Simulation summary

[r2SCAN+DMFT at 600 K with a fixed double counting] Cu2Sb-type manganese aluminum germanide (P4/nmm): magnetic-ion contribution to the states at the poorer edge of the DMFT gap (0 if there is no gap or a wide band sets it) = 0.00 %
[PBEsol+DMFT at 600 K with a fixed double counting] Ni₃AuH (Pm3̄m), double counting: fixed, bands: pbesol, kelvin: 600: magnetic-ion contribution to the states at the poorer edge of the DMFT gap (0 if there is no gap or a wide band sets it) = 0.00 %